Calculated properties

DFT-r2SCAN predicts that Rb2ZnGeSe4 (I-4, #82) has a density of 4.27 g/cm³, an energy above competing phases of 28 meV/atom and a cohesive energy of 3.08 eV/atom.